Computed values

Within DFT-r2SCAN, SrCu₂(BO₃)₂ in I4̄2m, #121 is found to have a mean Bader atomic volume of strontium of 16.8 Å^3, a mean Bader atomic volume of copper of 12.5 Å^3, a mean Bader atomic volume of boron of 1.6 Å^3 and a mean Bader atomic volume of oxygen of 15.0 Å^3. CrPSe₃S in C2/m, #12 was studied in r²SCAN+rVV10, where its mean Bader atomic volume of chromium equals 10.5 Å^3, its mean Bader atomic volume of phosphorus equals 13.8 Å^3, its mean Bader atomic volume of selenium equals 29.6 Å^3 and its mean Bader atomic volume of sulfur equals 24.5 Å^3. Ni₉PdSb₂ in P4/mmm, #123 was studied in DFT-r2SCAN, where its mean Bader atomic volume of nickel equals 11.2 Å^3, its mean Bader atomic volume of palladium equals 14.8 Å^3 and its mean Bader atomic volume of antimony equals 16.1 Å^3. Sr₂La₂Cr₃MoO₁₂ in C2/m, #12 was studied in r²SCAN+U, where its mean Bader atomic volume of strontium equals 15.4 Å^3, its mean Bader atomic volume of lanthanum equals 17.3 Å^3, its mean Bader atomic volume of chromium equals 7.4 Å^3, its mean Bader atomic volume of molybdenum equals 9.1 Å^3 and its mean Bader atomic volume of oxygen equals 11.8 Å^3. Within DFT-r2SCAN, Ca6PN2Br3 in C2/m is found to have a mean Bader atomic volume of calcium of 13.8 Å^3, a mean Bader atomic volume of phosphorus of 36.0 Å^3, a mean Bader atomic volume of nitrogen of 22.6 Å^3 and a mean Bader atomic volume of bromine of 35.5 Å^3. KSr₂UO₅ in Immm, #71 was studied in r²SCAN+U, where its mean Bader atomic volume of potassium equals 22.0 Å^3, its mean Bader atomic volume of strontium equals 18.2 Å^3, its mean Bader atomic volume of uranium equals 15.1 Å^3 and its mean Bader atomic volume of oxygen equals 17.6 Å^3. Y₄PdGe₈ in Pmm2, #25 was studied in DFT-r2SCAN, where its mean Bader atomic volume of yttrium equals 15.7 Å^3, its mean Bader atomic volume of palladium equals 20.2 Å^3 and its mean Bader atomic volume of germanium equals 23.4 Å^3. Within DFT-r2SCAN, CaPtIn in P6̄2m, #189 is found to have a mean Bader atomic volume of calcium of 13.5 Å^3, a mean Bader atomic volume of platinum of 30.6 Å^3 and a mean Bader atomic volume of indium of 22.7 Å^3. Rb₂PaCl₇ in C2/c, #15 was studied in r²SCAN+rVV10, where its mean Bader atomic volume of rubidium equals 28.1 Å^3, its mean Bader atomic volume of protactinium equals 17.4 Å^3 and its mean Bader atomic volume of chlorine equals 30.3 Å^3. Within DFT-r2SCAN, Ba₈InGe₂ in C2/m, #12 is found to have a mean Bader atomic volume of barium of 39.0 Å^3, a mean Bader atomic volume of indium of 68.5 Å^3 and a mean Bader atomic volume of germanium of 54.0 Å^3. Within DFT-r2SCAN, Ba₂In₇Sn in P4̄m2, #115 is found to have a mean Bader atomic volume of barium of 30.7 Å^3, a mean Bader atomic volume of indium of 30.4 Å^3 and a mean Bader atomic volume of tin of 33.2 Å^3. Within r²SCAN+rVV10, CaPbCdBr₆ in P3̄1c, #163 is found to have a mean Bader atomic volume of calcium of 13.7 Å^3, a mean Bader atomic volume of lead of 25.6 Å^3, a mean Bader atomic volume of cadmium of 16.9 Å^3 and a mean Bader atomic volume of bromine of 38.7 Å^3. Within DFT-r2SCAN, Tb₄PtGa₁₂ in Im3̄m, #229 is found to have a mean Bader atomic volume of terbium of 17.1 Å^3, a mean Bader atomic volume of platinum of 24.0 Å^3 and a mean Bader atomic volume of gallium of 18.5 Å^3. BaPt₂Ga₂ in Fddd, #70 was studied in DFT-r2SCAN, where its mean Bader atomic volume of barium equals 27.1 Å^3, its mean Bader atomic volume of platinum equals 27.0 Å^3 and its mean Bader atomic volume of gallium equals 17.2 Å^3.